First-principles data

When rhombohedral KLi$_2$Sb [R3m, rhombohedral] is calculated with DFT-HSE06, the unit cell volume (hexagonal axes, 12 atoms) is 364.6 Å³.